compound & symmetry & method & result \\
\hline
Al3 Ga3 N8 Y2 & Pm & DFT (PBEsol) & unit cell volume 191.6 Å³; number of formula units Z 1; volume per atom 11.97 Å³ \\
Al2 O4 Sr1 & P2$_1$ & BLYP & unit cell volume (28 atoms) 406.3 Å³ \\